[HSE] MnTiO3 (P-1, triclinic): computed direct band gap = 3.09 eV
[r2SCAN+rVV10] Na4HgSb2 (R-3m, rhombohedral): computed direct band gap = 1.22 eV, computed band-gap energy (incl. SOC) = 0.75 eV